Calculated properties

Compound	Symmetry	System	measured	Theory	Remark	Result
monoclinic Mn2SnS6	C2/m	-	-	r²SCAN+rVV10	-	S 3p-band center vs. VBM (occupied states) -2.92 eV
tetragonal Ag2AuGe5P6	I-42m	temperature: 900, bands: hse06, carriers: electrons, doping: 19	-	phonons at Γ and the response to a field (r²SCAN+rVV10)	-	total (electronic + ionic) dielectric constant passed to AMSET 19.8; ħω_po 13 meV
tetragonal K2CdGeSe4	I-42m	-	-	hybrid DFT (HSE06)	-	V/N 28 Å³/atom
Ni3Sb4	C2/m	at 5 GPa	-	PBEsol+DMFT	-	largest lasting magnetic moment of any d shell in the paramagnetic regime 0.047 μB; instantaneous d-shell moment (maximum over sites) 0.956 μB; ratio of the quasiparticle effective mass to the band mass 1.161
orthorhombic Ca2GeP2	Cmc2_1	-	-	DFT (r2SCAN)	signs depend on the cell's orientation	second-order NLO tensor element d33 96.4 pm/V; second-order NLO tensor element d31 21.0 pm/V; second-order NLO tensor element d32 18.8 pm/V
monoclinic VSb4	C2/c	-	-	DFT-LDA	doubtful: it includes the strain energy of another functional's geometry	formation energy 0.1 eV per atom
Sr5AuZn2	I4/mcm	-	-	DFT (r2SCAN)	-	plasma energy ħω_p 2.25 eV; root mean square (RMS) electron velocity on the Fermi surface 2.88 ×10⁵ m/s; product of electrical resistivity ρ and carrier mean free path λ 30.8 ×10⁻¹⁶ Ω m²; min. plasma freq. 1.82 eV; max. plasma freq. 2.43 eV; ρ0λ along the best axis 27.0 ×10⁻¹⁶ Ω m²
orthorhombic Mg6Ge2Si	Immm	(013) slab, top layer 3 Mg, then Ge2Si, from the bulk band edges	-	hybrid DFT (HSE06)	-	surface EA 2.8 eV
monoclinic samarium calcium oxoborate	Cm	-	-	DFT (r2SCAN)	-	formation energy -3.2 eV per atom
ZrCo4Pd	F-43m	-	-	r²SCAN with spin–orbit coupling	-	Zr orbital moment for magnetization along the a axis -0.013 μB; Co orbital moment for magnetization along the a axis 0.082 μB; Pd orbital moment for magnetization along the a axis 0.018 μB
Sr6GeO8	Fm-3m	-	-	DD-r²SCANH	-	calculated band gap Eg 4.2 eV
Rb8Ni3O8	C2/m	-	-	hybrid DFT (HSE06)	-	calculated direct gap Eg^dir 2.72 eV
La2TcPt3Si4	P-4m2	-	-	DFT (r2SCAN)	-	number of 5d electrons per platinum atom in filled states 8.9; occupied Pt 5d band center relative to the Fermi level -4.34 eV; number of 3p electrons per silicon atom in filled states 2.8; occupied Si 3p band center relative to the Fermi level -3.79 eV
Rb5GaI6	C2/m	-	-	r²SCAN+rVV10	-	electric field gradient Vzz at Ga -0.057 ×10²¹ V/m²; electric field gradient asymmetry η at the gallium nucleus 0.13; Ga quadrupolar coupling magnitude 0.234 MHz; highest Ga NQR frequency 0.117 MHz
orthorhombic AgMgPt2O6	Cmmm	-	-	r²SCAN shifted to the HSE06 gap	-	zero-frequency electronic refractive index 2.70; high-frequency relative permittivity 7.28; refractive index n (λ = 589 nm) 2.82; long-wavelength birefringence 0.038; optical anisotropy Δn (589 nm) 0.198; lowest photon energy with direct absorption coefficient α_dir ≥ 1 μm⁻¹ 1.81 eV
orthorhombic Ti4Fe3Ni	Pmmm	-	-	r²SCAN with spin–orbit coupling	-	Ni orbital magnetic moment (spin quantization axis along c) 0.024 μB; Ni orbital moment for magnetization along the a axis 0.031 μB
zircon-type ScVO4	I41/amd	-	-	r²SCAN+rVV10	-	formation energy -3.2 eV per atom
monoclinic NbNi2Al5	C2/m	-	-	hybrid DFT (HSE06)	-	average DOS within approximately ±0.4 eV of the Fermi level 0.221 states/eV per atom
wurtzite GaN	P63mc	Be on Ga's site next to Mg on Ga's site	-	hybrid DFT (HSE06)	the host may rearrange around Be_Ga–Mg_Ga(+1)	association energy for Be_{Ga}^0 + Mg_{Ga}^0 + h⁺ → (Be_{Ga}–Mg_{Ga})^1+ (positive = bound) 0.70 eV
cubic strontium iron molybdate	-	(111) slab, top layer half a layer of Fe, then SrO3	-	DFT (r2SCAN)	-	Δz of surface Fe (positive away from the slab center) -0.48 Å
monoclinic K2GeSe4	P2_1/c	-	K2GeSe4 (monoclinic): density 3.65 g/cm³ (X-ray density)	r²SCAN+rVV10	-	energy above the hull (EAH) 0.0 meV per atom; cohesive energy Ec 3.27 eV per atom; mass density 3.73 g/cm3
GeSn (Sn content 6.25%)/SiGe (Ge content 56.25%) interface grown on Si0.25Ge0.75(001)	-	-	-	HSE06 with spin–orbit coupling	-	CBM of Si0.4375Ge0.5625 relative to Ge0.9375Sn0.0625 -0.174 eV; VBM of Ge0.9375Sn0.0625 relative to Si0.4375Ge0.5625 0.507 eV; calculated Eg(Ge0.9375Sn0.0625) 0.521 eV; calculated Eg(Si0.4375Ge0.5625) 0.855 eV
cubic Cs2NaZnF6	Fm-3m	-1% biaxial strain in the (111) plane	-	r²SCAN+SOC	doubtful: the average over energy may be far from the value at the Fermi level itself, and can even change the other way	average DOS within approximately ±0.2 eV of the Fermi level 0.917 states/eV per atom
tetragonal AgIn5Se8	P-42m	-	-	DD-RSH-CAM with spin-orbit coupling	-	calculated DD-RSH-CAM Eg(min. direct) − Eg(fundamental) 0.04 eV